When HgThCl6 (space group R-3) is calculated with HSE06, the theoretical E_g (direct) is 3.99 eV, the theoretical band gap with SOC is 3.97 eV and the theoretical minimum direct band gap with spin-orbit coupling is 3.97 eV.

When BaVN3 (space group P21/m) is calculated with HSE06, the theoretical E_g (direct) is 0.50 eV, the theoretical band gap with SOC is 0.38 eV and the theoretical minimum direct band gap with spin-orbit coupling is 0.50 eV.

When tetragonal Bi₂CaS₂F₄ (space group I4/mmm, No. 139) is calculated with HSE06, the theoretical E_g (direct) is 2.95 eV.

We ran HSE06 on a random alloy of (YₓDy₁₋ₓ)₂O₃ (x = 0.25) (space group Ia3̄, No. 206) (remark: 4f levels left out) and found that its theoretical E_g (direct) is 5.59 eV and its theoretical band gap bowing parameter is 0.01 eV.

When triclinic Mn₆O₅F₇ (space group P1, No. 1) is calculated with HSE06, the theoretical E_g (direct) is 0.29 eV.

We ran HSE06 on tetragonal TlAu₂P (space group I4̄2d, No. 122) and found that its theoretical E_g (direct) is 1.04 eV, its theoretical band gap with SOC is 0.34 eV and its theoretical minimum direct band gap with spin-orbit coupling is 0.75 eV.

When rhombohedral GdK₃I₃Br₃ (space group R3, No. 146) is calculated with HSE06, the theoretical E_g (direct) is 4.67 eV.

When monoclinic AgNa₅Br₆ (space group C2/m, No. 12) is calculated with HSE06, the theoretical E_g (direct) is 4.44 eV and the theoretical band gap with SOC is 4.22 eV.

We ran HSE06 on CoP4O11 (space group P21/c) and found that its theoretical E_g (direct) is 5.01 eV.

We ran HSE06 on monoclinic ZrMgK₂Se₄ (space group P2/m, No. 10) and found that its theoretical E_g (direct) is 1.58 eV, its theoretical band gap with SOC is 1.43 eV and its theoretical minimum direct band gap with spin-orbit coupling is 1.43 eV.

We ran HSE06 on hexagonal antiperovskite Ba₃SbN (space group P6₃/mmc, No. 194) and found that its theoretical E_g (direct) is 1.43 eV, its theoretical band gap with SOC is 1.30 eV and its theoretical minimum direct band gap with spin-orbit coupling is 1.30 eV.

We ran HSE06 on orthorhombic SnICl (space group Pnma, No. 62) and found that its theoretical E_g (direct) is 3.15 eV, its theoretical band gap with SOC is 2.97 eV and its theoretical minimum direct band gap with spin-orbit coupling is 2.98 eV.